FeMo3Zr2 (P6_3/mmc) was studied in r2SCAN, where its density equals 8.34 g/cm³, its energy above competing phases equals 61 meV/atom, its cohesive energy equals 5.58 eV/atom and its states at Fermi level equals 0.66 per eV per atom.

Within r2SCAN, AgO3Os (C2/m) is found to have a density of 8.48 g/cm³, an energy above competing phases of 61 meV/atom and a cohesive energy of 4.69 eV/atom.

Within HSE06, LiCaBi (F-43m) is found to have a density of 4.51 g/cm³.

Within r2SCAN, CrSiW (Cmcm) (non-spin-polarized) is found to have a density of 11.51 g/cm³, a cohesive energy of 5.54 eV/atom and a states at Fermi level of 0.636 per eV per atom.

Cl3CuOTc (Pmmn) was studied in r2SCAN+rVV10, where its density equals 4.26 g/cm³, its energy above competing phases equals 87 meV/atom, its cohesive energy equals 3.91 eV/atom and its states at Fermi level equals 0.35 per eV per atom.

Within r2SCAN+rVV10, HgBrCl (Cmc21) is found to have a density of 5.93 g/cm³, an energy above competing phases of 6 meV/atom and a cohesive energy of 1.87 eV/atom. Measurements on HgBrCl (phase not stated) find a density of 5.72 g/cm³.

CInSc2 (P6_3/mmc) was studied in r2SCAN, where its density equals 4.85 g/cm³, its energy above competing phases equals 4 meV/atom, its cohesive energy equals 5.20 eV/atom and its states at Fermi level equals 0.26 per eV per atom.

Br2CsGeI (P2_12_12_1) was studied in r2SCAN+rVV10, where its density equals 4.53 g/cm³, its energy above competing phases equals 13 meV/atom and its cohesive energy equals 2.97 eV/atom.

As2CuMn2Rb (P4/nmm) was studied in r2SCAN+rVV10, where its density equals 5.40 g/cm³ and its cohesive energy equals 3.42 eV/atom.

CLa2 (R-3m) was studied in r2SCAN+rVV10, where its density equals 5.80 g/cm³, its energy above competing phases equals -35 meV/atom, its cohesive energy equals 5.61 eV/atom and its states at Fermi level equals 0.60 per eV per atom.

Hf3Pb (R3m) was studied in r2SCAN, where its density equals 13.28 g/cm³, its cohesive energy equals 5.46 eV/atom and its states at Fermi level equals 0.73 per eV per atom.

Na2CrOsO6 (Fm-3m) was studied in r2SCAN, where its density equals 5.91 g/cm³, its energy above competing phases equals 67 meV/atom, its cohesive energy equals 4.79 eV/atom and its states at Fermi level equals 0.34 per eV per atom.

Within r2SCAN+U, Cd2Co3O8 (P-1) is found to have a density of 6.25 g/cm³ and an energy above competing phases of 35 meV/atom.

AgK2S4V (I-42m) was studied in r2SCAN+rVV10, where its density equals 3.29 g/cm³ and its cohesive energy equals 3.84 eV/atom.

GeIIr (Pca2_1) was studied in PBE, where its density equals 10.05 g/cm³ and its cohesive energy equals 4.23 eV/atom.

Within r2SCAN, CoCs2F5 (I4mm) is found to have a density of 3.91 g/cm³, an energy above competing phases of 72 meV/atom and a cohesive energy of 3.92 eV/atom.

Al2H7K (P-1) was studied in r2SCAN, where its density equals 1.48 g/cm³ and its cohesive energy equals 2.62 eV/atom.

Ba2BiSbBr2 (P-4m2) was studied in r2SCAN+rVV10, where its density equals 6.18 g/cm³, its cohesive energy equals 3.86 eV/atom and its states at Fermi level equals 0.04 per eV per atom.

Within r2SCAN, silver(I) cyanide (R3m) is found to have a density of 4.07 g/cm³, an energy above competing phases of 475 meV/atom and a cohesive energy of 4.62 eV/atom. As measured, it has a density of 3.95 g/cm³ (given as specific gravity).

GeO6Te2 (P-3) was studied in PBE, where its density equals 4.16 g/cm³, its energy above competing phases equals 144 meV/atom and its cohesive energy equals 4.09 eV/atom.

BScSi (P6_3/mmc) (non-spin-polarized) was studied in r2SCAN, where its density equals 3.55 g/cm³, its cohesive energy equals 5.64 eV/atom and its states at Fermi level equals 0.20 per eV per atom.

AuGeNa (Pnma) was studied in r2SCAN, where its density equals 8.02 g/cm³, its energy above competing phases equals 45 meV/atom, its cohesive energy equals 3.08 eV/atom and its states at Fermi level equals 0.24 per eV per atom.

Within r2SCAN+rVV10, FeIO6Rb2 (Fm-3m) is found to have a density of 5.94 g/cm³, an energy above competing phases of 131 meV/atom and a cohesive energy of 3.69 eV/atom.

Within r2SCAN+rVV10, Cl2InO2Tl (P2/c) is found to have a density of 5.82 g/cm³, an energy above competing phases of 31 meV/atom and a cohesive energy of 3.52 eV/atom.

Within r2SCAN, Ga2Gd3IrNi3 (Imma) is found to have a density of 10.63 g/cm³, an energy above competing phases of 79 meV/atom, a cohesive energy of 4.86 eV/atom and a states at Fermi level of 0.68 per eV per atom.

BiMg (P4/nmm) was studied in r2SCAN, where its density equals 7.17 g/cm³, its energy above competing phases equals 197 meV/atom, its cohesive energy equals 2.07 eV/atom and its states at Fermi level equals 0.51 per eV per atom.

NaPtTaTe3 (P2_1/m) was studied in r2SCAN, where its density equals 8.28 g/cm³, its energy above competing phases equals 69 meV/atom, its cohesive energy equals 4.17 eV/atom and its states at Fermi level equals 0.07 per eV per atom.

Within HSE06, AuLu8Na7S16 (Cm) (non-spin-polarized) is found to have a density of 5.33 g/cm³.

Within r2SCAN, Ca2CdPt2 (Immm) is found to have a density of 8.69 g/cm³, an energy above competing phases of -25 meV/atom, a cohesive energy of 4.21 eV/atom and a states at Fermi level of 0.41 per eV per atom.

SrFeP (P63/mmc) was studied in r2SCAN, where its density equals 4.45 g/cm³, its energy above competing phases equals 243 meV/atom, its cohesive energy equals 3.90 eV/atom and its states at Fermi level equals 0.68 per eV per atom.

Within PBE, LiThTl (P6_3/mmc) is found to have a density of 9.79 g/cm³, an energy above competing phases of 29 meV/atom, a cohesive energy of 3.44 eV/atom and a states at Fermi level of 0.99 per eV per atom.

O6Os2Ra (Amm2) was studied in r2SCAN, where its density equals 9.24 g/cm³, its energy above competing phases equals 29 meV/atom and its cohesive energy equals 5.46 eV/atom.